{"formula": "SrAg5Zn2", "sg": "Immm", "xc": "r2SCAN", "energy above hull [meV/atom]": 74, "cohesive energy [eV/atom]": 2.49, "states at Fermi level [per eV per atom]": 0.38, "unenhanced Sommerfeld coefficient [mJ/(mol K²)]": 7.12, "density [g/cm³]": 7.81}
{"formula": "Hf4Sb3", "sg": "I-43d", "xc": "r2SCAN", "energy above hull [meV/atom]": 67, "cohesive energy [eV/atom]": 5.24, "states at Fermi level [per eV per atom]": 0.65, "unenhanced Sommerfeld coefficient [mJ/(mol K²)]": 10.71, "density [g/cm³]": 11.46, "formation energy with spin-orbit coupling [eV/atom]": -0.522}
{"formula": "CoNi5Pd2", "sg": "Immm", "xc": "r2SCAN", "energy above hull [meV/atom]": 88, "cohesive energy [eV/atom]": 4.45, "states at Fermi level [per eV per atom]": 0.87, "unenhanced Sommerfeld coefficient [mJ/(mol K²)]": 16.40, "density [g/cm³]": 9.86}
{"formula": "Sc4Pd3", "sg": "R-3m", "xc": "r2SCAN", "energy above hull [meV/atom]": 63, "cohesive energy [eV/atom]": 4.80, "states at Fermi level [per eV per atom]": 0.71, "unenhanced Sommerfeld coefficient [mJ/(mol K²)]": 11.76, "density [g/cm³]": 6.00}
{"formula": "Yb3Ga4Ge6", "sg": "C2/m", "xc": "r2SCAN", "energy above hull [meV/atom]": 11, "cohesive energy [eV/atom]": 3.59, "states at Fermi level [per eV per atom]": 0.24, "unenhanced Sommerfeld coefficient [mJ/(mol K²)]": 7.4, "density [g/cm³]": 7.60, "formation energy with spin-orbit coupling [eV/atom]": -0.457}
{"formula": "Ba3GeCl2", "sg": "Immm", "xc": "r²SCAN+rVV10", "energy above hull [meV/atom]": 21, "cohesive energy [eV/atom]": 4.05, "states at Fermi level [per eV per atom]": 0.16, "unenhanced Sommerfeld coefficient [mJ/(mol K²)]": 2.22, "density [g/cm³]": 4.33}
{"formula": "Hf6Ir7Al16", "sg": "Fm-3m", "xc": "r2SCAN", "energy above hull [meV/atom]": 0.0, "cohesive energy [eV/atom]": 5.92, "states at Fermi level [per eV per atom]": 0.52, "unenhanced Sommerfeld coefficient [mJ/(mol K²)]": 35.4, "density [g/cm³]": 10.33, "formation energy with spin-orbit coupling [eV/atom]": -0.898}
{"formula": "Ba3BiAs4", "sg": "Immm", "xc": "r²SCAN+rVV10", "energy above hull [meV/atom]": 44, "cohesive energy [eV/atom]": 3.70, "states at Fermi level [per eV per atom]": 0.36, "unenhanced Sommerfeld coefficient [mJ/(mol K²)]": 6.72, "density [g/cm³]": 5.74, "formation energy with spin-orbit coupling [eV/atom]": -1.008}
{"formula": "CoSeS", "sg": "P2_13", "xc": "r2SCAN", "energy above hull [meV/atom]": 24, "cohesive energy [eV/atom]": 3.78, "states at Fermi level [per eV per atom]": 0.29, "unenhanced Sommerfeld coefficient [mJ/(mol K²)]": 2.07, "density [g/cm³]": 6.07}
{"formula": "La6Ru2RhAu", "sg": "R3", "xc": "r2SCAN", "energy above hull [meV/atom]": 81, "cohesive energy [eV/atom]": 4.96, "states at Fermi level [per eV per atom]": 0.55, "unenhanced Sommerfeld coefficient [mJ/(mol K²)]": 12.9, "density [g/cm³]": 7.34, "formation energy with spin-orbit coupling [eV/atom]": -0.458}
{"formula": "CuCoPdS4", "sg": "Imma", "xc": "r2SCAN", "energy above hull [meV/atom]": 0.0, "cohesive energy [eV/atom]": 3.95, "states at Fermi level [per eV per atom]": 0.04, "unenhanced Sommerfeld coefficient [mJ/(mol K²)]": 0.70, "density [g/cm³]": 5.21}
{"formula": "PdCu3Au7", "sg": "P3m1", "xc": "r2SCAN", "energy above hull [meV/atom]": 78, "cohesive energy [eV/atom]": 3.60, "states at Fermi level [per eV per atom]": 0.31, "unenhanced Sommerfeld coefficient [mJ/(mol K²)]": 8.0, "density [g/cm³]": 15.2, "formation energy with spin-orbit coupling [eV/atom]": 0.004}
{"formula": "UTcS3", "sg": "Pnma", "xc": "r2SCAN", "energy above hull [meV/atom]": 35, "cohesive energy [eV/atom]": 5.40, "states at Fermi level [per eV per atom]": 0.45, "unenhanced Sommerfeld coefficient [mJ/(mol K²)]": 5.25, "density [g/cm³]": 7.79, "formation energy with spin-orbit coupling [eV/atom]": -1.281}
{"formula": "YPd8Zn2", "sg": "C2/m", "xc": "r2SCAN", "energy above hull [meV/atom]": 53, "cohesive energy [eV/atom]": 4.16, "states at Fermi level [per eV per atom]": 0.31, "unenhanced Sommerfeld coefficient [mJ/(mol K²)]": 8.0, "density [g/cm³]": 10.41}
{"formula": "CaRu4P3", "sg": "P4/mmm", "xc": "r2SCAN", "energy above hull [meV/atom]": 67, "cohesive energy [eV/atom]": 5.44, "states at Fermi level [per eV per atom]": 0.66, "unenhanced Sommerfeld coefficient [mJ/(mol K²)]": 12.40, "density [g/cm³]": 7.25}
{"formula": "Rh3Cu2Sb", "sg": "P-3m1", "xc": "r2SCAN", "energy above hull [meV/atom]": 0.0, "cohesive energy [eV/atom]": 4.65, "states at Fermi level [per eV per atom]": 0.66, "unenhanced Sommerfeld coefficient [mJ/(mol K²)]": 9.36, "density [g/cm³]": 11.02, "formation energy with spin-orbit coupling [eV/atom]": -0.207}